Calculated properties

Compound & Space group & Case & Method & Surface ionisation energy [eV] \\
\hline
ordered ZnTe$_{0.8}$S$_{0.2}$ & P3m1 & (11$\bar{2}$0) surface & r²SCAN+rVV10 & 5.51 \\
SnSi$_8$C & Cm & (010) surface, slab thickness = 3.7 Å & HISS & 5.68 \\
strontium zinc oxide (Sr$_2$ZnO$_3$) & C2/c & (001) surface, slab thickness = 5.9 Å & hybrid DFT (HSE06) & 5.23 \\
K$_6$Si$_2$OS$_6$ & P2$_1$/c & (11$\bar{1}$) surface, outermost layer a half-occupied layer of K, subsurface K, a half-occupied layer of K and S, from the bulk band edges & hybrid DFT (HSE06) & 4.26 \\
chromium titanium telluride (CrTi$_2$Te$_4$) & C2/m & (110) surface, slab thickness = 3.6 Å & hybrid DFT (HSE06) & 5.44 \\
SiSe & Cmc21 & (010) surface & DFT (r2SCAN) & 4.92 \\
NbSbO5 & C2/c & (110) surface & DFT (r2SCAN) & 9.31 \\
ordered Hg$_{0.25}$Zn$_{0.75}$Te & Pmn2$_1$ & (100) surface, outermost layer HgZnTe$_2$, subsurface Te, from the bulk band edges & r²SCAN+rVV10 & 5.17 \\